r²SCAN+rVV10 predicts that orthorhombic ZrSeI in #59 has a hull distance of 7 meV per atom, a cohesive energy of 4.76 eV atom⁻¹, a N(EF) of 0.38 per eV per atom, a band-structure Sommerfeld coefficient γ_band of 2.73 mJ/(mol K²), a density of 5.68 g/cm3 and a DFT+SOC formation energy of -1.370 eV atom⁻¹.